In experiments on SiS2 (Ibam), the heat capacity is 77 J/(mol K) and the standard entropy is 80 J/(mol K). Within DFT-r2SCAN, HP3-silicon disulfide (SiS2) is found to have a direction-averaged CLTE at 300 K of 9.001 10⁻⁶/K, a Grüneisen parameter at 300 K of 0.513, a heat capacity at 300 K under constant pressure of 61.05 J/(mol K) and an entropy at 298.15 K of 68.37 J/(mol K).
Within DFT-r2SCAN, La2TeF4 [R-3m] is found to have a Cv (T = 50 K) of 45.5 J/(mol K), a Cv (T = 100 K) of 98.0 J/(mol K), a Cv (T = 200 K) of 144.9 J/(mol K), a Cv (T = 298 K) of 159.6 J/(mol K), a Cv (T = 600 K) of 170.8 J/(mol K) and a Cv (T = 1000 K) of 172.9 J/(mol K).
Cr3 Cu2 S8 Sn1 [R-3m, No. 166] was studied in DFT-r2SCAN, where its Cv (T = 50 K) equals 56 J/(mol K), its Cv (T = 100 K) equals 160 J/(mol K), its Cv (T = 200 K) equals 274 J/(mol K), its Cv (T = 298 K) equals 311 J/(mol K), its Cv (T = 600 K) equals 339 J/(mol K) and its Cv (T = 1000 K) equals 346 J/(mol K).
Within r2SCAN+rVV10, NaTlAc2Te4 [P2/m] is found to have a phonon entropy at 50 K of 92.0 J/(mol K), a phonon entropy at 100 K of 200.8 J/(mol K), a phonon entropy at 200 K of 329.6 J/(mol K), a phonon entropy at 298 K of 408.0 J/(mol K), a phonon entropy at 600 K of 546.4 J/(mol K) and a phonon entropy at 1000 K of 648.0 J/(mol K).
In the lab, Ti2SnC (P63/mmc) shows a density of 6.36 g/cm³. Within DFT-r2SCAN, titanium tin carbide MAX phase (Ti2SnC) [P63/mmc, No. 194] is found to have an energy above the hull (EAH) of 0.0 meV atom⁻¹, a crystal binding energy relative to isolated atoms of 5.86 eV atom⁻¹, a density of states at the Fermi level of 0.43 per eV per atom, an unrenormalized Sommerfeld coefficient γ_0 of 4.08 mJ/(mol K²), a mass per unit volume of 6.32 g/cm^3 and a ΔE_f with SOC of -0.801 eV atom⁻¹.
Within DFT-r2SCAN, Fe17 H3 Th2 [R-3m, No. 166] is found to have an energy above the hull (EAH) of 77 meV atom⁻¹, a crystal binding energy relative to isolated atoms of 4.50 eV atom⁻¹, a density of states at the Fermi level of 0.52 per eV per atom, an unrenormalized Sommerfeld coefficient γ_0 of 26.8 mJ/(mol K²), a mass per unit volume of 8.63 g/cm^3 and a ΔE_f with SOC of -0.043 eV atom⁻¹.
YHfGe [I4/mmm] was studied in DFT-r2SCAN, where its energy above the hull (EAH) equals 56 meV atom⁻¹, its crystal binding energy relative to isolated atoms equals 5.51 eV atom⁻¹, its density of states at the Fermi level equals 0.66 per eV per atom, its unrenormalized Sommerfeld coefficient γ_0 equals 4.68 mJ/(mol K²), its mass per unit volume equals 8.26 g/cm^3 and its ΔE_f with SOC equals -0.725 eV atom⁻¹.
Within PBEsol+DMFT, S4 Se2 V2 W1 [P-6m2, No. 187] is found to have a Sommerfeld coefficient γ of 26.154 mJ/(mol K²).
Al1 B2 Bi1 O6 [R-3, No. 148] was studied in r2SCAN, harmonic, where its first phonon band gap edge ratio from r2SCAN (upper/lower, 1 when there is no gap) equals 1.1, its zero-point energy (r2SCAN) equals 100.0 meV atom⁻¹ and its harmonic vibrational entropy at 298 K from r2SCAN equals 151 J/(mol K).
Ag1 Pd1 Sn1 [F-43m, No. 216] was studied in PBEsol+DMFT, where its Sommerfeld coefficient γ equals 2.985 mJ/(mol K²).
Within r2SCAN+U, FePtO4 [I41md] is found to have an energy above the hull (EAH) of 30 meV atom⁻¹, a density of states at the Fermi level of 0.22 per eV per atom, an unrenormalized Sommerfeld coefficient γ_0 of 3.18 mJ/(mol K²), a mass per unit volume of 8.14 g/cm^3 and a ΔE_f with SOC of -1.062 eV atom⁻¹.
Al1 Cr5 [Cmmm, No. 65] was studied in DFT-r2SCAN, where its energy above the hull (EAH) equals 19 meV atom⁻¹, its crystal binding energy relative to isolated atoms equals 3.58 eV atom⁻¹, its density of states at the Fermi level equals 0.015 per eV per atom, its unrenormalized Sommerfeld coefficient γ_0 equals 0.24 mJ/(mol K²) and its mass per unit volume equals 5.97 g/cm^3.
Fe1 Mo1 Si1 [Pnma, No. 62] was studied in DFT-r2SCAN, where its energy above the hull (EAH) equals 31 meV atom⁻¹, its crystal binding energy relative to isolated atoms equals 5.29 eV atom⁻¹, its density of states at the Fermi level equals 0.52 per eV per atom, its unrenormalized Sommerfeld coefficient γ_0 equals 3.66 mJ/(mol K²) and its mass per unit volume equals 7.63 g/cm^3.
Within r2SCAN, harmonic, Ni3PdGe4 [P21/m] is found to have a first phonon band gap edge ratio from r2SCAN (upper/lower, 1 when there is no gap) of 1, a zero-point energy (r2SCAN) of 32.2 meV atom⁻¹ and a harmonic vibrational entropy at 298 K from r2SCAN of 255.2 J/(mol K).
Within a learned potential, harmonic, on a structure that the potential relaxed and DFT didn't, Al1 C3 N1 Si3 [Pm, No. 6] is found to have a first phononic band gap edge ratio from a machine-learned interatomic potential (upper/lower, 1 when there is no gap) of 1.03, a zero-point energy from a machine-learned potential of 109.1 meV atom⁻¹ and a vibrational entropy at 298 K by a learned potential of 68.8 J/(mol K).
Co5 Ni4 [I4/mmm, No. 139] (shear strain of +1.5% between the [001] and [110] directions) was studied in PBEsol+DMFT, where its Sommerfeld coefficient γ equals 194.40 mJ/(mol K²).
Within DFT-r2SCAN, CsAsOF4 [P21/c] is found to have a Cv (T = 50 K) of 44.1 J/(mol K), a Cv (T = 100 K) of 71.4 J/(mol K), a Cv (T = 200 K) of 112.7 J/(mol K), a Cv (T = 298 K) of 137.2 J/(mol K), a Cv (T = 600 K) of 163.1 J/(mol K) and a Cv (T = 1000 K) of 170.1 J/(mol K).
Within DFT-r2SCAN, Al1 Nb6 Ta1 [Cmmm, No. 65] is found to have an energy above the hull (EAH) of 46 meV atom⁻¹, a crystal binding energy relative to isolated atoms of 6.36 eV atom⁻¹, a density of states at the Fermi level of 1.08 per eV per atom, an unrenormalized Sommerfeld coefficient γ_0 of 20.40 mJ/(mol K²), a mass per unit volume of 8.97 g/cm^3 and a ΔE_f with SOC of -0.088 eV atom⁻¹.
Au6 Cr1 Zn1 [P4/mmm, No. 123] was studied in DFT-r2SCAN, where its energy above the hull (EAH) equals 35 meV atom⁻¹, its crystal binding energy relative to isolated atoms equals 3.27 eV atom⁻¹, its density of states at the Fermi level equals 0.34 per eV per atom, its unrenormalized Sommerfeld coefficient γ_0 equals 6.40 mJ/(mol K²), its mass per unit volume equals 16 g/cm^3 and its ΔE_f with SOC equals -0.095 eV atom⁻¹.
Within DFT-r2SCAN, As1 Pd8 Si2 [C2/m, No. 12] is found to have an energy above the hull (EAH) of 7 meV atom⁻¹, a crystal binding energy relative to isolated atoms of 4.64 eV atom⁻¹, a density of states at the Fermi level of 0.35 per eV per atom, an unrenormalized Sommerfeld coefficient γ_0 of 8.9 mJ/(mol K²) and a mass per unit volume of 10.07 g/cm^3.
Within DFT-r2SCAN, Al5 La1 [Cmmm, No. 65] is found to have an energy above the hull (EAH) of 164 meV atom⁻¹, a crystal binding energy relative to isolated atoms of 3.81 eV atom⁻¹, a density of states at the Fermi level of 0.30 per eV per atom, an unrenormalized Sommerfeld coefficient γ_0 of 4.26 mJ/(mol K²) and a mass per unit volume of 3.78 g/cm^3.
amorphous Hf76Si17Al7 oxide was studied in r2SCAN+rVV10 (remark: a learned potential made the glass), where its phonon contribution to the entropy at 300 K equals 2.29 k_B per atom and its zero-point energy (ZPE) equals 75.2 meV atom⁻¹.
Within r2SCAN+U, As1 Li1 Mn1 O5 [P-1, No. 2] is found to have a phonon entropy at 50 K of 4.0 J/(mol K), a phonon entropy at 100 K of 23.2 J/(mol K), a phonon entropy at 200 K of 76.0 J/(mol K), a phonon entropy at 298 K of 125.6 J/(mol K), a phonon entropy at 600 K of 239.2 J/(mol K) and a phonon entropy at 1000 K of 335.2 J/(mol K).
Within r2SCAN+rVV10, Se1 Te3 [Im-3m, No. 229] is found to have an energy above the hull (EAH) of 122 meV atom⁻¹, a crystal binding energy relative to isolated atoms of 2.45 eV atom⁻¹, a density of states at the Fermi level of 0.53 per eV per atom, an unrenormalized Sommerfeld coefficient γ_0 of 5.00 mJ/(mol K²), a mass per unit volume of 6.53 g/cm^3 and a ΔE_f with SOC of 0.102 eV atom⁻¹.
Co2Ni8Ge [C2/m] was studied in DFT-r2SCAN, where its energy above the hull (EAH) equals 41 meV atom⁻¹, its crystal binding energy relative to isolated atoms equals 4.65 eV atom⁻¹, its density of states at the Fermi level equals 0.93 per eV per atom, its unrenormalized Sommerfeld coefficient γ_0 equals 24.0 mJ/(mol K²) and its mass per unit volume equals 9.25 g/cm^3.
Al5 Fe4 Ir1 [P4/mmm, No. 123] (ε_biax = -0.8% in the (001) plane) was studied in PBEsol+DMFT, where its Sommerfeld coefficient γ equals 44.47 mJ/(mol K²).
Within DFT-r2SCAN, ordered Sr0.75Ca0.25Zn [P4/mmm, No. 123] is found to have an energy above the hull (EAH) of 45 meV atom⁻¹, a crystal binding energy relative to isolated atoms of 1.84 eV atom⁻¹, a density of states at the Fermi level of 0.67 per eV per atom, an unrenormalized Sommerfeld coefficient γ_0 of 3.18 mJ/(mol K²) and a mass per unit volume of 4.18 g/cm^3.
FeCo3Si4 [R3] was studied in DFT-r2SCAN, where its energy above the hull (EAH) equals 10 meV atom⁻¹, its crystal binding energy relative to isolated atoms equals 5.12 eV atom⁻¹, its density of states at the Fermi level equals 0.23 per eV per atom, its unrenormalized Sommerfeld coefficient γ_0 equals 4.32 mJ/(mol K²) and its mass per unit volume equals 6.71 g/cm^3.
Cu9 La1 Sn4 [I4/mcm, No. 140] was studied in DFT-r2SCAN, where its energy above the hull (EAH) equals 0.0 meV atom⁻¹, its crystal binding energy relative to isolated atoms equals 3.90 eV atom⁻¹, its density of states at the Fermi level equals 0.23 per eV per atom, its unrenormalized Sommerfeld coefficient γ_0 equals 7.4 mJ/(mol K²), its mass per unit volume equals 8.64 g/cm^3 and its ΔE_f with SOC equals -0.185 eV atom⁻¹.
Within DFT-r2SCAN, crystalline Pt8Al21 is found to have a volume change on formation from the elements of -1.70 %, a heat of formation of -2264.9 kJ/mol, a reaction energy for formation from competing phases of -28.4 kJ/mol, an elastic modulus (E) of 183.900 GPa, an inverse volume compressibility of 145.9 GPa and a shear modulus of elasticity of 71.3 GPa.
As2 N1 Zr6 [C2/m, No. 12] was studied in DFT-r2SCAN, where its energy above the hull (EAH) equals 26 meV atom⁻¹, its crystal binding energy relative to isolated atoms equals 6.12 eV atom⁻¹, its density of states at the Fermi level equals 0.56 per eV per atom, its unrenormalized Sommerfeld coefficient γ_0 equals 11.97 mJ/(mol K²) and its mass per unit volume equals 7.05 g/cm^3.
Ni1 Rh1 Sr6 [C2/m, No. 12] was studied in r2SCAN+rVV10, where its energy above the hull (EAH) equals 75 meV atom⁻¹, its crystal binding energy relative to isolated atoms equals 2.84 eV atom⁻¹, its density of states at the Fermi level equals 0.55 per eV per atom, its unrenormalized Sommerfeld coefficient γ_0 equals 10.40 mJ/(mol K²) and its mass per unit volume equals 3.51 g/cm^3.